First-principles data

| Formula | Space group | Theory | Remark | P type limit above valence band [eV] | N type limit below conduction band [eV] |
|---|---|---|---|---|---|
| NaPO₃NH₃ | P6₃ | r²SCAN with HSE06 band edges | only lower bounds | 2.12 | 2.43 |
| Sr₃GeO₅ | P4/ncc | r²SCAN with HSE06 band edges | only lower bounds | 0.86 | 0.74 |
| LiHo₃Ge₂O₈F₂ | C2/c | r²SCAN with HSE06 band edges | only lower bounds | 2.68 | 1.79 |
| NaPO₃ | P1̄ | r²SCAN with HSE06 band edges | only lower bounds | 0.96 | 1.96 |
| Cu2GaAlSe2S2 | C2 | r²SCAN with HSE06 band edges | - | -0.17 | 0.90 |